First-principles data

When Li4SrGe2O7 (Cc, #9) is calculated with DFT-r2SCAN, the total magnetic moment is 0.00 μB per formula unit.

We ran DFT-r2SCAN on Y2ScBi2Te (P6_3/mmc, #194) and found that its total magnetic moment is 0.00 μB per formula unit.

When Sn6SbAs7 (R-3, #148) is calculated with DFT-r2SCAN, the M_tot per f.u. is 0.00 μB.

We ran DFT-r2SCAN on Li2Cu4AlSi (P4/mmm, #123) and found that its total magnetic moment per formula unit is 0.00 μB.